When tetragonal MgNb<sub>2</sub>Rh<sub>3</sub> in #123 is calculated with HSE06, the volume of the conventional unit cell is 91.46 Å³ and the number of atoms in the cell is 6.